Calculated properties

orthorhombic Fe$_3$Ru$_3$TiHf$_2$Ge$_3$ in Imm2
functional: vdW-DF2
volume of the conventional unit cell (Z = 2): 360.5 Å³
volume per atom: 15.02 Å³

rhombohedral SnLa$_2$PbO$_6$ in R3
functional: r2SCAN
unit-cell volume (hexagonal axes): 487.1 Å³
number of formula units Z: 3